Computed values

With r2SCAN, we obtain for the Ta-W-Sn compound Ta14WSn [Cmmm] a cell volume V of 577.3 Å³ and a number of atoms in the cell of 32.
With LDA, we obtain for Al2Ga2InP6Y [Cm] a cell volume V of 530.6 Å³ and a number of formula units Z of 2.